DFT results

We ran DFT-r2SCAN on Zr2RuPdBi2 [I-42d] (at 300 K) and found that its 100 × F_cubic/F_harmonic at classical thermal displacements is 14, its Γ_4ph as a percentage of Γ_total for heat-carrying phonons is 3 and its off-diagonal contribution to lattice thermal conductivity in percent is 2.

When CrVS3 [P21/m] (at 300 K) is calculated with DFT-r2SCAN, the 100 × F_cubic/F_harmonic at classical thermal displacements is 16, the Γ_4ph as a percentage of Γ_total for heat-carrying phonons is 3 and the off-diagonal contribution to lattice thermal conductivity in percent is 1.

When Tl2Ti(IO3)6 [R-3] (at 300 K) is calculated with DFT-r2SCAN, the 100 × F_cubic/F_harmonic at classical thermal displacements is 16, the Γ_4ph as a percentage of Γ_total for heat-carrying phonons is 13 and the off-diagonal contribution to lattice thermal conductivity in percent is 37.

When CuScZrSe4 [Imma] (at 300 K) is calculated with DFT-r2SCAN, the 100 × F_cubic/F_harmonic at classical thermal displacements is 21, the Γ_4ph as a percentage of Γ_total for heat-carrying phonons is 7 and the off-diagonal contribution to lattice thermal conductivity in percent is 6.